Simulation summary

Crystal, Symmetry, Functional, Remark, Formation enthalpy [eV per atom]
Fe2CoIr3, Cmmm, r²SCAN, -, -0.1
Cd₄SSeTe₂, R3m, r²SCAN+rVV10, doubtful: it includes the strain energy of another functional's geometry, -0.6
MgCdZn₂Te₄, P4̄2m, BLYP, doubtful: it includes the strain energy of another functional's geometry, -0.7
C₄H₆Cl₁₀Si₄, P1̄, rVV10, -, -0.8
Ca₃BN₃, P4/mmm, HSE, -, -1.1
KTlH₂Br₄, I422, MS1, -, -0.8
AgCu₂Al₄, R3̄m, HSE, -, 0.0
Mg₂HfSnN₄, P2/m, r²SCAN, -, -1.0
ZrCo₂P₂, P3̄m1, LAK, doubtful: it includes the strain energy of another functional's geometry, -0.7
CsLiSe, P6̄m2, GGA-PBEsol, -, -1.1
La₃Co₂In₃, P6̄2m, r²SCAN, -, -0.3
HfTe₂I₂, P1̄, r²SCAN+D3(BJ), -, -0.9